Computed values

r²SCAN+rVV10 gives K4OI2 in No. 139 a total spin moment of 0.00 μB/formula unit.
DFT-r2SCAN predicts that Hf2Ti3Fe6Co2Sn3 in No. 166 has a total spin moment of 0.00 μB/formula unit.
DFT-r2SCAN gives Li6TaTe3SeI3 in R3 a total spin moment of 0.00 μB/formula unit.
DFT-r2SCAN predicts that CaPt2Si in No. 63 has a total spin moment of 0.00 μB/formula unit.